Simulation summary

B20 RuGe (P2₁3), p-type conduction by r2SCAN + SOC (remark: The undoped crystal's own electrons and holes change the coefficient by 10 μV/K or more up to 10²⁰ per cm³ at 300 K, up to 10²¹ at 600 K and up to 10²¹ at 900 K, and the second set's often at heavier doping and lower temperature too. Those values, of which some even have their sign reversed, hang on the gap, and on giving electrons and holes the same relaxation time. HSE06 gives these bands a gap of 0.52 eV) → thermopower at 600 K for a doping level of 1e+18 cm⁻³ -33 μV K⁻¹, thermopower at 600 K for a doping level of 1e+19 cm⁻³ -30 μV K⁻¹, thermopower at 600 K for a doping level of 1e+20 cm⁻³ -5 μV K⁻¹, thermopower at 600 K for a doping level of 1e+21 cm⁻³ 131 μV K⁻¹
SnGe3O8 (Immm), electrons by r2SCAN + SOC → thermopower at 600 K for a doping level of 1e+18 cm⁻³ -404 μV K⁻¹, thermopower at 600 K for a doping level of 1e+19 cm⁻³ -214 μV K⁻¹, thermopower at 600 K for a doping level of 1e+20 cm⁻³ -71 μV K⁻¹